K3Pr2YS6 [C2/m] was studied in r²SCAN+rVV10 (remark: 4f levels left out), where its energy above hull equals 5 meV/atom and its density equals 3.47 g/cm³.

Ba2YPaO6 (barium yttrium protactinium oxide) [C2/m] was studied in r²SCAN, where its energy above hull equals 0.0 meV/atom, its cohesive energy equals 6.81 eV/atom, its density equals 6.85 g/cm³ and its formation energy with spin-orbit coupling equals -3.656 eV/atom.

Within r²SCAN, AuO(OH) [P-1] is found to have an energy above hull of 18 meV/atom, a cohesive energy of 3.32 eV/atom, a density of 8.17 g/cm³ and a formation energy with spin-orbit coupling of -0.485 eV/atom.

C11H15NO2 [P21] was studied in r²SCAN+rVV10, where its energy above hull equals 141 meV/atom, its cohesive energy equals 4.72 eV/atom and its density equals 1.35 g/cm³.

Ba2SrWO6 [P21/c] was studied in r²SCAN, where its energy above hull equals 0.0 meV/atom, its cohesive energy equals 6.08 eV/atom, its density equals 6.73 g/cm³ and its formation energy with spin-orbit coupling equals -2.990 eV/atom.

Li2BaPa2O7 [I4/mmm] was studied in r²SCAN, where its energy above hull equals 56 meV/atom, its cohesive energy equals 6.47 eV/atom, its density equals 6.70 g/cm³ and its formation energy with spin-orbit coupling equals -3.333 eV/atom.

Within r²SCAN+rVV10, LuBi3O4Cl4 [Amm2] is found to have an energy above hull of 7 meV/atom, a cohesive energy of 4.39 eV/atom, a density of 7.67 g/cm³ and a formation energy with spin-orbit coupling of -1.867 eV/atom.

Within r²SCAN, ZnPdP2O7 [Imma] is found to have an energy above hull of 30 meV/atom, a cohesive energy of 4.82 eV/atom and a density of 4.74 g/cm³.

the Ba-Sr-Mg compound Ba2Sr2Mg3 [R-3m] was studied in r²SCAN, where its energy above hull equals 106 meV/atom, its cohesive energy equals 1.80 eV/atom and its density equals 2.77 g/cm³.

Within r²SCAN, Na4(AsO4)(OH) [Pnma] is found to have an energy above hull of 0.0 meV/atom, a cohesive energy of 3.91 eV/atom and a density of 3.05 g/cm³.

Within r²SCAN, K4BaV6O18 (potassium barium vanadium oxide) [R3c] is found to have an energy above hull of 4 meV/atom, a cohesive energy of 5.55 eV/atom and a density of 2.95 g/cm³.

Within r²SCAN, RbZn(HSeO3)2Br [P2/c] is found to have an energy above hull of 0.0 meV/atom, a cohesive energy of 3.52 eV/atom and a density of 3.81 g/cm³.

Within r²SCAN+U, CaPbCoF6 (calcium lead cobalt fluoride) [P-31c] is found to have an energy above hull of 67 meV/atom, a density of 4.91 g/cm³ and a formation energy with spin-orbit coupling of -2.955 eV/atom.

C10H12F6FeN4O6S2 [P-1] was studied in r²SCAN+rVV10, where its energy above hull equals 330 meV/atom, its cohesive energy equals 4.51 eV/atom and its density equals 1.86 g/cm³.

Within r²SCAN+U, CeSc(BO3)2 [R-3] is found to have an energy above hull of 7 meV/atom and a density of 4.31 g/cm³.

GaAl2Sb3 (gallium aluminum antimonide) [Cc] was studied in r²SCAN+rVV10, where its energy above hull equals 3 meV/atom, its cohesive energy equals 3.38 eV/atom, its density equals 4.68 g/cm³ and its formation energy with spin-orbit coupling equals -0.223 eV/atom.

BaP4O11 [P21/c] was studied in r²SCAN, where its energy above hull equals 5 meV/atom, its cohesive energy equals 5.40 eV/atom and its density equals 2.56 g/cm³.

Within r²SCAN, copper molybdate (CuMoO4) [P21/c] is found to have an energy above hull of 0.0 meV/atom, a cohesive energy of 5.13 eV/atom and a density of 4.76 g/cm³.

CsIF4 [I4/mcm] was studied in r²SCAN, where its energy above hull equals 0.0 meV/atom, its cohesive energy equals 2.96 eV/atom, its density equals 3.88 g/cm³ and its formation energy with spin-orbit coupling equals -2.051 eV/atom.

Within r²SCAN, RbAu(SeO4)2 [C2/m] is found to have an energy above hull of 0.0 meV/atom, a cohesive energy of 3.45 eV/atom, a density of 4.97 g/cm³ and a formation energy with spin-orbit coupling of -0.796 eV/atom.

Within r²SCAN+U+rVV10, CsLaMnCl6 (cesium lanthanum manganese chloride) [P312] is found to have an energy above hull of 102 meV/atom and a density of 2.84 g/cm³.

SrYCuS3 (strontium yttrium copper sulfide) [P21/m] was studied in r²SCAN, where its energy above hull equals 22 meV/atom, its cohesive energy equals 5.04 eV/atom and its density equals 4.10 g/cm³.

Within r²SCAN, RbSnPO4 [P21/m] is found to have an energy above hull of 0.0 meV/atom, a cohesive energy of 4.87 eV/atom, a density of 3.62 g/cm³ and a formation energy with spin-orbit coupling of -2.187 eV/atom.

Mn2PdCl8 (manganese palladium chloride) [C2/m] was studied in r²SCAN+U+rVV10, where its energy above hull equals 135 meV/atom and its density equals 2.90 g/cm³.